Calculated properties

Formula & Space group & Method & States at the Fermi level [per eV per atom] \\
\hline
Ag-Au-Sn compound Ag₅Au₅Sn₂ & C2/m & r²SCAN & 0.29 \\
BaIrGe3 & I4mm & r²SCAN & 0.34 \\